Simulation summary

With r2SCAN, we obtain for AlInCu2Se4 (I-4) a hole eff. mass (ab plane) of 1.1 m0 and a hole effective mass along the c axis of 0.96 m0.
With r2SCAN, we obtain for ZrHfCa2As4 (P2/m) a bandgap calculated with spin–orbit coupling (SOC) of 0.00 eV.
With LDA, we obtain for Co4Ru3Ni (C222) a net spin moment of 0.44 μB per atom.
Calculations on Dy2O3 (110) [Ia-3] grown on Cs2TeCl6 (110) [Fm-3m] with r²SCAN+rVV10 yield an ideal work of separation of 0.322 J m-2, a minimum interfacial distance of 2.76 Å and an interface dipole (ID) of -0.457 eV.
Calculations on a hafnium-for-zirconium substitution adjacent to a silicon-for-zirconium substitution (HfZr–SiZr) in monoclinic zirconium(IV) oxide with HSE06 (remark: shallow levels aren't counted) yield a maximum stable charge of 1 e.
Calculations on SnZnTl2Cl6 (P1) with r²SCAN+rVV10 yield an effective mass of holes in the a direction of 0.65 m0, a hole eff. mass (16° from [111]) of 1.2 m0 and a hole eff. mass (15° from [11−1]) of 12 m0.
Calculations on Cr2NiRh (P4/mmm) with r2SCAN yield a d(log moment)/d(log volume) of 1.43 and a bulk modulus B of 169 GPa.
Calculations on SnSbTe (P3m1) with r²SCAN+rVV10 yield a cell volume per atom of 31.8 Å³/atom.